Calculated properties

Calculations on Pd2AlGaTe8 in P-1 with r2SCAN (remark: doubtful: this method may have relaxed the cell to another structure than the given one) yield a unit-cell volume (12 atoms) of 314.9 Å³ and a volume per atom of 26.24 Å³.
With r2SCAN, we obtain for ordered Zr0.75Ti0.25As in P3m1 a unit-cell volume of 157.5 Å³ and a number of atoms in the cell of 8.
Calculations on L12 Cu3Al with PBEsol yield a unit-cell volume (Z = 1) of 47.88 Å³ and a volume per atom of 11.97 Å³.
With r2SCAN, we obtain for Cd5STeSe3 in Cm a unit-cell volume of 471.3 Å³, a number of formula units Z of 2 and a volume per atom of 23.57 Å³.
With MACE-MPA-0 (machine-learned potential), we obtain for Ag5Cu3 in Pmm2 a unit-cell volume (8 atoms) of 126.9 Å³ and a volume per atom of 15.86 Å³.
Calculations on Cs2ThBr4Cl2 in C2/m with r2SCAN+rVV10 yield a unit-cell volume of 659.7 Å³ and a number of atoms in the cell of 18.
Calculations on SrBiSbO6 in P312 with r2SCAN yield a unit-cell volume (Z = 1) of 137.5 Å³.
Calculations on rock-salt VC with GFN1-xTB (tight binding) yield a unit-cell volume (8 atoms) of 70.34 Å³.
With PET-OMat-S (machine-learned potential), we obtain for MnCo2Al in Pm-3m a unit-cell volume of 185.1 Å³, a number of atoms in the cell of 16 and a volume per atom of 11.57 Å³.
Calculations on SrCa2PbTe4 in P2/m with AM05 yield a unit-cell volume (Z = 1) of 268.4 Å³.
Calculations on Na2Ba2O3 in I213 with r2SCAN yield a unit-cell volume (28 atoms) of 549.6 Å³ and a volume per atom of 19.63 Å³.
With optB86b-vdW, we obtain for HfTiTa2Si8 in P2 a unit-cell volume of 178.1 Å³ and a number of formula units Z of 1.
Calculations on InGaAl2O6 in Cm with MACE-MPA-0 (machine-learned potential) yield a unit-cell volume of 223.2 Å³, a number of formula units Z of 2 and a volume per atom of 11.16 Å³.
Calculations on TaSbO in P21/c with PBEsol yield a unit-cell volume of 209.2 Å³ and a number of formula units Z of 4.
Calculations on Pb6S5Se in P-3m1 with PET-OMat-S (machine-learned potential) yield a unit-cell volume (12 atoms) of 330.4 Å³.
With r2SCAN, we obtain for GaB2As3 in Imm2 a unit-cell volume (12 atoms) of 196.1 Å³.
Calculations on CaZn5O6 in P-4m2 with rigid-ion Morse (force field) yield a unit-cell volume (Z = 1) of 151.0 Å³ and a volume per atom of 12.58 Å³.
Calculations on rutile TiO2 in P42/mnm with GFN1-xTB (tight binding) yield a unit-cell volume of 55.60 Å³, a number of formula units Z of 2 and a volume per atom of 9.267 Å³.
Calculations on InAl5 in P4/mmm with r2SCAN+rVV10 yield a unit-cell volume (6 atoms) of 104.9 Å³.
With r2SCAN+rVV10, we obtain for PbGeS2 in Pmc2_1 a unit-cell volume (8 atoms) of 185.0 Å³.
Calculations on In2Al4P3As3 in P3m1 with r2SCAN+D3(BJ) yield a unit-cell volume of 276.6 Å³ and a number of atoms in the cell of 12.
With rev-vdW-DF2, we obtain for ScIn2Se4 in R-3m a unit-cell volume (hexagonal axes, 21 atoms) of 583.1 Å³.
With r2SCAN+rVV10, we obtain for KNa2LaBr6 in R3 a unit-cell volume (hexagonal axes) of 1005 Å³, a number of formula units Z of 3 and a volume per atom of 33.50 Å³.
Calculations on LiNbO3-type PbZnO3 in R3c with r2SCAN yield a unit-cell volume (hexagonal axes) of 366.3 Å³ and a number of atoms in the cell of 30.